Ta₂MoSeS₅ (space group Cm) by r²SCAN+rVV10 → area-normalized exfoliation energy 23.5 meV Å⁻², exfoliation energy without dispersion correction 4.8 meV Å⁻²
TaV₃Se₈ (space group R3̄m) by r²SCAN+rVV10 → area-normalized exfoliation energy 21.0 meV Å⁻², energy of exfoliation 72 meV atom⁻¹, exfoliation energy relative to a lower-energy bulk stacking 23.1 meV Å⁻², density of states D(EF) of the free-standing layer 0.35 per eV per atom, work function W of the 2D sheet 5.30 eV
tantalum diselenide (space group P6₃/mmc), layer: kind 1 of 2 by r²SCAN+rVV10 → area-normalized exfoliation energy 24.4 meV Å⁻², energy of exfoliation 85 meV atom⁻¹, density of states D(EF) of the free-standing layer 0.57 per eV per atom, work function W of the 2D sheet 4.78 eV, overall nucleus-to-nucleus thickness of the 2D sheet 3.26 angstrom
ordered Zr₀.₅Ti₀.₅Te₂ (space group P2/m) by r²SCAN+rVV10 → area-normalized exfoliation energy 21.9 meV Å⁻², energy of exfoliation 96 meV atom⁻¹, density of states D(EF) of the free-standing layer 0.35 per eV per atom, work function W of the 2D sheet 4.98 eV, overall nucleus-to-nucleus thickness of the 2D sheet 3.54 angstrom